| formula | symmetry | case | method | result |
|---|---|---|---|---|
| Au2ZnGa | No. 15 | - | DFT (r2SCAN) | formation energy from the elements -0.15 eV/atom |
| Li2HgSnTe4 | I-42m | temperature: 600, bands: hse06, carriers: electrons, doping: 19 | AMSET without the carriers' screening of phonons (r²SCAN's bands fitted to HSE06's, with spin-orbit coupling) | S (AMSET, n_e = 10¹⁹ cm⁻³, T = 600 K) -275 uV/K; (S²σ)_max (n-type, T = 600 K, AMSET) 10.8 μW/(cm K²); maximum n-type power factor along the best axis at 600 K (AMSET) 11.7 μW/(cm K²); thermoelectric power factor (PF) anisotropy ratio, best/worst axis, with electron doping optimised for the best axis (AMSET, T = 600 K) 1.3; peak dimensionless figure of merit for electron carriers at 600 K with an assumed phonon thermal conductivity κ_ph 0.47 |
| TiNbAuZn | Pmmm | - | DFT (r2SCAN) | luminous transmittance T_lum for a 10 nm thin film 29 %; bandwidth of hyperbolic dispersion 0.00 eV; average interband dielectric loss factor ε″ over the 800–2500 nm band 42 |
| Zr6As2N | No. 12 | - | DFT (r2SCAN) | average interband dielectric loss factor ε″ over the 800–2500 nm band 29 |
| Cu2ZnSiTe2Se2 | No. 42 | - | DFT (r2SCAN) | average electron effective mass 0.25 m0 |
| NaAgSnI4 | Imma | - | r²SCAN+rVV10 | Ag 4d PDOS per atom integrated over occupied states 9.9; centre of gravity of the occupied Ag 4d states with respect to the top of the valence band -2.98 eV; Sn 5s PDOS per atom integrated over occupied states 2.0; centre of gravity of the occupied Sn 5s states with respect to the top of the valence band -5.41 eV; Sn 5p PDOS per atom integrated over occupied states 1.7; I 5p PDOS per atom integrated over occupied states 5.4 |
| Pb2BrCl3 | No. 156 | - | r²SCAN+rVV10 shifted to the HSE06 gap | E_onset (direct absorption, α = 1/μm) 4.12 eV; calculated absorption onset energy minus bandgap 0.50 eV; E_onset (direct absorption, α = 10/μm) 4.64 eV; 589 nm absorption coefficient due to k-conserving transitions 0.00 per μm; ideal solar conversion efficiency of a 0.5 micron thick PV cell without phonon-assisted absorption 0.2 % |
| Ce3Pd4Si4 | Immm | - | DFT (r2SCAN) | net spin moment 0.00 Bohr magnetons per atom |
| Zr5Pb2B8 | P-6m2 | - | a learned potential, on slabs that it relaxed and DFT didn't | Wulff-averaged surface energy from slabs optimized by a machine learning interatomic potential without DFT relaxation 0.85 J/m^2; fractional contribution of the dominant facet family to the Wulff surface area, using MLFF-relaxed rather than DFT-relaxed slabs 79 %; equilibrium crystal shape (ECS) flatness (slabs relaxed by ML potential, not DFT) 6.69; elongation of the equilibrium crystal shape from slabs relaxed with a machine-learned potential rather than DFT 1; Wulff shape sphericity (MLIP-relaxed slabs, no DFT relaxation) 0.54 |
| wolframite-type scandium orthotantalate | No. 13 | Ru substituting for Sc, 1 out of 4 | DFT (r2SCAN) | substitution energy 8.06 eV |
| FePd3Cu | Cmcm | - | DFT (r2SCAN) | elastic constant C44 97.6 GPa; elastic constant C55 82.1 GPa; elastic constant C66 96.5 GPa |
| PdO2F | No. 20 | - | DFT (r2SCAN) | volume 11.5 Å3/atom |